[DFT (r2SCAN)] Ir3Si4 (Pnma, no. 62), neutral V_Si center, Si-rich chemical potential, lattice site 4c, frac. coords. [0.45, 0.25, 0.97]: formation energy = 1.36 eV
[r2SCAN shifted to the HSE06 gap] Ca2ZnAsP (Cmc2_1, no. 36): computed absorption threshold measured from the band-gap energy = 0.33 eV, threshold energy for direct absorption of 10 per micrometer = 2.80 eV, absorption coefficient at 589 nm from direct transitions = 2.8 per μm, ideal solar cell efficiency η (thickness L = 0.5 μm, direct absorption) = 18.9 %
[r2SCAN+U+rVV10] Mn(H2PO4)2·2H2O (P2_1/c, no. 14): NN H–O separation = 0.99 angstrom, NN P–O separation = 1.51 angstrom, NN Mn–O separation = 2.16 angstrom
[MACE-MPA-0 (machine-learned potential)] tetrataenite (NiFe), ε_[100] = +3%, uniaxial (remark: without LO-TO splitting): top zone-centre optical mode = 244 cm⁻¹
[r2SCAN+SOC] LuInC3N6 (R3): formation energy per atom = -0.45 eV/atom
[r2SCAN+SOC] BaPdSn (P2_13, no. 198), (110)-oriented surface, d_slab = 10.0 Å (remark: doubtful: it includes the strain energy of another functional's geometry): surface energy = 0.71 J m-2
[PBEsol+DMFT] CuGa2S4 (P-3m1, no. 164), in the CrGa2S4 lattice: largest lasting magnetic moment of any d shell in the paramagnetic regime = 0.082 μ_B, largest instantaneous d-shell magnetic moment = 0.527 μ_B, m*/m_band = 1.062
[DFT (r2SCAN)] CsPdF3 (Pm-3m, no. 221): splitting between the top valence band and the next same-spin band = 0.00 eV